{"formula": "MnNb₄W₃", "sg": "P4/mmm", "xc": "r2SCAN meta-GGA", "states at the Fermi level per eV per atom of its element (Nb 4d)": 0.48, "states at the Fermi level per eV per atom of its element (W 5d)": 0.53, "states at the Fermi level per eV per atom of its element (Mn 3d)": 0.81}
{"formula": "Hf4Cu2Zn5", "sg": "P2/m", "xc": "r2SCAN meta-GGA", "states at the Fermi level per eV per atom of its element (Hf 5d)": 1.22, "states at the Fermi level per eV per atom of its element (Cu 3d)": 0.16, "states at the Fermi level per eV per atom of its element (Zn 3d)": 0.017}
{"formula": "BiPtTi", "sg": "R3̄m", "xc": "r2SCAN+rVV10", "permittivity at 633 nm (ε1)": 15, "permittivity at 633 nm (ε2)": 24}
{"formula": "ordered InSn₀.₅Ge₀.₅Se₂", "sg": "P2/m", "xc": "DFT (PBEsol)", "lowest optical phonon at the zone centre (negative if imaginary) [cm⁻¹]": 49.02}
{"formula": "ordered Mg₀.₅Hg₀.₅S", "sg": "P3m1", "case": "mercury self-interstitial, at the defect's most favorable μ limit", "xc": "r2SCAN with HSE06 band edges", "remark": "further charges may be stable", "formation energy with Fermi level in mid gap [eV]": 1.05}
{"formula": "AuSeSn₂", "sg": "R3̄m", "xc": "r2SCAN+rVV10", "mean Bader basin volume (Au) [Å³]": 26.0, "mean Bader basin volume (Sn) [Å³]": 21.1, "mean Bader basin volume (Se) [Å³]": 27.1}
{"formula": "MgGeN2", "sg": "I-42d", "xc": "HSE06 with spin-orbit coupling where it matters, at 300 K", "density-of-states mass of the holes in HSE06 [mₑ]": 1.05}
{"formula": "ordered Hg₀.₅Cd₀.₅O", "sg": "C2/m", "case": "mercury-on-cadmium antisite defect", "xc": "DD-RSH-CAM", "remark": "The perfect crystal gains by a distortion that a defect or a carrier set off in another calculation, so it is probably unstable at 0 K, and these numbers are for the undistorted form", "emission width at 300 K (electron capture at charge +1) [eV]": 0.46}